DFT results

compound & space group & method & result & lab value \\
\hline
PdSeO$_{3}$ & P2$_{1}$/m & r2SCAN+rVV10 & energy above hull 5 meV/atom; cohesive energy 3.84 eV/atom; density 5.16 g/cm³ & - \\
Ba4Sn3MoO12 & I4/mmm & r2SCAN+U & energy above hull 12 meV/atom; density 7.07 g/cm³; formation energy with spin-orbit coupling -2.558 eV/atom & - \\
AuRb$_{3}$H$_{6}$ & I4/mmm & DFT-r2SCAN & energy above hull 32 meV/atom; cohesive energy 2.16 eV/atom; density 3.76 g/cm³; formation energy with spin-orbit coupling -0.204 eV/atom & - \\
FeCuKBr$_{5}$ & P1 & r2SCAN+U+rVV10 & energy above hull 59 meV/atom; density 4.01 g/cm³ & - \\
C$_{4}$H$_{6}$N$_{7}$NaO$_{2}$ & P2$_{1}$/c & r2SCAN+rVV10 & energy above hull 222 meV/atom; cohesive energy 4.56 eV/atom; density 1.84 g/cm³ & - \\
HfSr$_{7}$N$_{6}$ & Pbcn & DFT-r2SCAN & energy above hull 25 meV/atom; cohesive energy 4.37 eV/atom; density 5.17 g/cm³; formation energy with spin-orbit coupling -0.962 eV/atom & - \\
Cd$_{2}$MgSe$_{3}$ & Imm2 & r2SCAN+rVV10 & energy above hull 9 meV/atom; cohesive energy 3.06 eV/atom; density 4.88 g/cm³ & - \\
Sn$_{3}$O$_{4}$ & Pbam & DFT-r2SCAN & energy above hull 118 meV/atom; cohesive energy 4.50 eV/atom; density 6.03 g/cm³; formation energy with spin-orbit coupling -1.473 eV/atom & - \\
C$_{4}$H$_{9}$Br$_{2}$NO$_{2}$Pb$_{2}$ & P$\bar{1}$ & r2SCAN+rVV10 & energy above hull 130 meV/atom; cohesive energy 4.06 eV/atom; density 4.35 g/cm³; formation energy with spin-orbit coupling -0.458 eV/atom & - \\
SnMnSr$_{2}$O$_{6}$ & Fm$\bar{3}$m & r2SCAN+U & energy above hull 41 meV/atom; density 6.10 g/cm³; formation energy with spin-orbit coupling -2.517 eV/atom & - \\
Eu$_{2}$RbI$_{5}$ & P2$_{1}$/c & r2SCAN+rVV10 & energy above hull 0.0 meV/atom; cohesive energy 3.46 eV/atom; density 5.42 g/cm³; formation energy with spin-orbit coupling -1.825 eV/atom & - \\
K$_{2}$TeS$_{4}$ & C2/m & r2SCAN+rVV10 & energy above hull 12 meV/atom; cohesive energy 3.13 eV/atom; density 3.00 g/cm³; formation energy with spin-orbit coupling -0.746 eV/atom & - \\
AcSF & P4/nmm & DFT-r2SCAN & energy above hull 0.0 meV/atom; cohesive energy 5.97 eV/atom; density 7.31 g/cm³; formation energy with spin-orbit coupling -3.505 eV/atom & - \\
MgLa$_{2}$SiO$_{6}$ & R$\bar{3}$ & DFT-r2SCAN & energy above hull 38 meV/atom; cohesive energy 6.57 eV/atom; density 6.40 g/cm³ & - \\
Sr(OH)Cl·2H$_{2}$O & P4/nmm & r2SCAN+rVV10 & energy above hull 2 meV/atom; cohesive energy 3.96 eV/atom; density 2.82 g/cm³ & - \\
HgAg$_{2}$Cl$_{6}$ & P2$_{1}$/c & r2SCAN+rVV10 & energy above hull 25 meV/atom; cohesive energy 2.30 eV/atom; density 4.76 g/cm³; formation energy with spin-orbit coupling -0.637 eV/atom & - \\
alpha-AgF$_{2}$ & - & DFT-r2SCAN & energy above hull 0.0 meV/atom; cohesive energy 2.87 eV/atom; density 5.79 g/cm³ & density = 5.942 g/cm³ (orthorhombic) \\
Gd7Ti8O26 & P1 & r2SCAN+U & energy above hull 74 meV/atom; density 5.90 g/cm³ & - \\
C$_{17}$H$_{12}$FNO & P$\bar{1}$ & r2SCAN+rVV10 & energy above hull 211 meV/atom; cohesive energy 5.37 eV/atom; density 1.46 g/cm³ & - \\
CsPaF6 & R-3 & DFT-r2SCAN & energy above hull 35 meV/atom; cohesive energy 5.41 eV/atom; density 5.14 g/cm³; formation energy with spin-orbit coupling -3.884 eV/atom & - \\
SrSO$_{4}$ & I4$_{1}$/a & DFT-r2SCAN & energy above hull 37 meV/atom; cohesive energy 5.07 eV/atom; density 3.98 g/cm³ & SrSO4 (celestite, Pnma): density = 3.97 g/cm³ (given as specific gravity) \\
Zn$_{2}$SrK$_{2}$O$_{4}$ & C2/m & DFT-r2SCAN & energy above hull 9 meV/atom; cohesive energy 3.83 eV/atom; density 3.95 g/cm³ & - \\
TiPuO$_{3}$Cl & C2/m & DFT-r2SCAN & energy above hull 0.0 meV/atom; cohesive energy 6.20 eV/atom; density 6.58 g/cm³; formation energy with spin-orbit coupling -3.230 eV/atom & - \\
Sc$_{2}$CF$_{2}$ & P$\bar{3}$m1 & r2SCAN+rVV10 & energy above hull 0.0 meV/atom; cohesive energy 6.31 eV/atom; density 3.82 g/cm³ & - \\
Al$_{2}$ZnS$_{4}$ & Fd$\bar{3}$m & DFT-r2SCAN & energy above hull 0.0 meV/atom; cohesive energy 4.13 eV/atom; density 3.27 g/cm³ & density = 3.306 g/cm³ (spinel, X-ray density) \\
CrGeSbO6 & P42nm & r2SCAN+U & energy above hull 0.0 meV/atom; density 6.15 g/cm³; formation energy with spin-orbit coupling -1.966 eV/atom & - \\
NaMnAs & P4/nmm & DFT-r2SCAN & energy above hull 0.0 meV/atom; cohesive energy 3.07 eV/atom; density 4.13 g/cm³ & density = 4.09 g/cm³ (Cu2Sb type, measured density) \\
TlCaVF6 & Imma & r2SCAN+U & energy above hull 41 meV/atom; density 4.85 g/cm³; formation energy with spin-orbit coupling -3.241 eV/atom & - \\
Cs$_{10}$Po$_{4}$Se & I4/m & r2SCAN+rVV10 & energy above hull 29 meV/atom; cohesive energy 2.49 eV/atom; density 4.24 g/cm³; formation energy with spin-orbit coupling -1.096 eV/atom & - \\
C$_{7}$H$_{10}$N$_{2}$ & P2$_{1}$/c & r2SCAN+rVV10 & energy above hull 105 meV/atom; cohesive energy 4.69 eV/atom; density 1.24 g/cm³ & - \\
C$_{5}$H$_{8}$AgBrN$_{2}$ & C2/m & r2SCAN+rVV10 & energy above hull 223 meV/atom; cohesive energy 4.30 eV/atom; density 2.57 g/cm³ & - \\
MnSO$_{4}$ & C2/c & r2SCAN+U & energy above hull 85 meV/atom; density 3.13 g/cm³ & MnSO4 (α, Cmcm): density = 3.47 g/cm³ (X-ray density, from lattice constants) \\